Simulation summary

Q: What does r2SCAN give for SrAg2GeTe4 (#23)?
A: The heat of formation is -0.55 eV atom⁻¹.

Task: estimate the r2SCAN result for SrPd3Ga2 (#191).
Answer: heat of formation -0.81 eV atom⁻¹

Q: What does r2SCAN give for B1 indium(III) nitride?
A: The heat of formation is 0.07 eV atom⁻¹.
In experiments on InN (P63mc), the formation enthalpy is -4.8 kcal/mol (298 K).

Q: What does r²SCAN+rVV10 give for FrIrCl6 (#166)?
A: The heat of formation is -1.05 eV atom⁻¹.